Calculated properties

With r2SCAN, we obtain for InAl3N2As2 (Cm, No. 8) (external pressure of 6 GPa) a lattice constant a of 12.48 Å, a unit-cell parameter b of 3.677 Å, a unit-cell parameter c of 6.169 Å, a mass density of 4.813 g cm⁻³, a ⟨d_NN⟩ of 2.039 Å and a minimum first-shell distance around In of 2.174 Å.
Calculations on SrNiC2 (Amm2, No. 38) with r2SCAN yield a bulk modulus B_0 of 108 GPa.